Computed values

With HSE06 hybrid DFT, we obtain for Al3BO6 (Pnma, #62) a total magnetic moment per formula unit of 0.00 μB. With RPBE, we obtain for CoB (Pnma) a total magnetic moment per formula unit of 0.00 μB. With r2SCAN+rVV10, we obtain for TiO(CO3) (P212121) a total magnetic moment per formula unit of 0.00 μB. Calculations on CdMnPa2O8 (C2) with r2SCAN meta-GGA yield a total magnetic moment per formula unit of 0.00 μB. Calculations on Sr4SnTe5 (C2/m, #12) with r2SCAN+rVV10 yield a total magnetic moment per formula unit of 0.00 μB. With r2SCAN meta-GGA, we obtain for Na3NiO3 (C2/m) a total magnetic moment per formula unit of 0.00 μB. Calculations on CoS2 (Pa-3) with revPBE yield a total magnetic moment per formula unit of 1.00 μB. Calculations on Ag5Cr2Ni5O12 (C2, #5) with r2SCAN meta-GGA (remark: another spin order may be lower) yield a total magnetic moment per formula unit of 6.7 μB. Calculations on Zr2Co2Zn (Immm, #71) with r2SCAN meta-GGA yield a total magnetic moment per formula unit of 0.00 μB. With r2SCAN+rVV10, we obtain for CsTi3PbBi3 (R-3m, #166) a total magnetic moment per formula unit of 0.00 μB. With r2SCANh, we obtain for Tl2CdTe2 (Ibam, #72) a total magnetic moment per formula unit of 0.00 μB. Calculations on B3AsO6 (C2, #5) with r2SCAN meta-GGA yield a total magnetic moment per formula unit of 0.00 μB. With optB88-vdW, we obtain for Ta5CrC6 (C2/m, #12) (remark: another spin order may be lower) a total magnetic moment per formula unit of 2.07 μB. With DFT (PBE), we obtain for MgPt6Ag (Fm-3m, #225) a total magnetic moment per formula unit of 0.00 μB. With r2SCAN meta-GGA, we obtain for Ti2Pt (I4/mmm, #139) a total magnetic moment per formula unit of 0.00 μB. With r2SCAN meta-GGA, we obtain for GdFeCoNi3 (Amm2, #38) a total magnetic moment per formula unit of 1.53 μB.